When Np2O2Cl5 (C2/m) is calculated with r²SCAN+U, the unit-cell volume (18 atoms) is 477.9 Å³.

When Cd2Zn4Se3Te3 (P3m1, trigonal) is calculated with PET-OMAD-S (machine-learned potential), the unit-cell volume (12 atoms) is 324.7 Å³.